Formula  Space group  Functional  Elastic constant (C11) [GPa]  Elastic constant (C12) [GPa]  Elastic constant (C13) [GPa]  Elastic constant (C22) [GPa]  Elastic constant (C23) [GPa]  Elastic constant (C33) [GPa]
Hf3Ge2P  Immm  r²SCAN  230  40.9  125  311  40.6  232